{"compound": "CuAgN₂C₂O₂", "space_group": "C2/m", "method": "rVV10", "unit-cell volume (16 atoms) [Å³]": 236.2}
{"compound": "ZrGa₃Al", "space_group": "P4/mmm", "method": "GGA-PBE", "unit-cell volume (Z = 2) [Å³]": 180.5, "volume per atom [Å³]": 18.05}
{"compound": "In4Te3", "space_group": "Pnnm", "method": "SCAN", "unit-cell volume [Å³]": 919.8, "number of formula units Z": 4, "volume per atom [Å³]": 32.85}
{"compound": "Nb₄Pb₃", "space_group": "I4/mmm", "method": "GGA-PBEsol", "unit-cell volume [Å³]": 288.1, "number of formula units Z": 2}
{"compound": "CsAgGeF₆", "space_group": "P312", "method": "r2SCAN+rVV10", "unit-cell volume [Å³]": 175.1, "number of formula units Z": 1, "volume per atom [Å³]": 19.46}
{"compound": "Zr2NiGe", "space_group": "P21/m", "method": "r2SCAN meta-GGA", "unit-cell volume [Å³]": 143.3, "number of formula units Z": 2}
{"compound": "LaAgSSe", "space_group": "R-3m", "method": "N12", "unit-cell volume (hexagonal axes) [Å³]": 591.3, "number of atoms in the cell": 24}
{"compound": "SnMoS₄", "space_group": "P2/m", "method": "r2SCAN+rVV10", "unit-cell volume (6 atoms) [Å³]": 125.3, "volume per atom [Å³]": 20.88}
{"compound": "In₄NAs₂Bi", "space_group": "P3m1", "method": "r2SCAN+SOC", "unit-cell volume [Å³]": 216.7, "number of formula units Z": 1}
{"compound": "Sr₂Cu₃TaO₆", "space_group": "P6₃/mcm", "method": "r2SCAN meta-GGA", "unit-cell volume (Z = 2) [Å³]": 384.0, "volume per atom [Å³]": 16.00}
{"compound": "ScMgAl", "space_group": "P6₃/mmc", "method": "r2SCAN meta-GGA", "unit-cell volume (Z = 2) [Å³]": 120.4, "volume per atom [Å³]": 20.06}
{"compound": "fluorite-type platinum dialuminide", "space_group": "Fm-3m", "method": "MACE-MPA-0 (machine-learned potential)", "unit-cell volume (Z = 4) [Å³]": 208.8}
{"compound": "tricopper silicide (Cu₃Si)", "space_group": "P6₃/mmc", "method": "r2SCAN-L", "unit-cell volume (Z = 2) [Å³]": 95.47, "volume per atom [Å³]": 11.93}
{"compound": "Cs4UO5", "space_group": "I4/m", "method": "GGA-PBEsol", "unit-cell volume (20 atoms) [Å³]": 509.2, "volume per atom [Å³]": 25.46}
{"compound": "zirconium germanate (ZrGeO₄)", "space_group": "R-3m", "method": "GGA-PBEsol", "unit-cell volume (hexagonal axes) [Å³]": 920.6, "number of formula units Z": 6}
{"compound": "MgCrVO₄", "space_group": "Imma", "method": "r2SCAN meta-GGA", "unit-cell volume [Å³]": 292.6, "number of atoms in the cell": 28}